Crystal & Space group & Theory & Result \\
\hline
Ba2UCdO6 & #225 & r²SCAN & unit cell volume 647.5 Å³; number of atoms in the cell 40 \\
3C-SiC & #216 & PBE+D3 & cell volume V 83.15 Å³; number of formula units Z 4 \\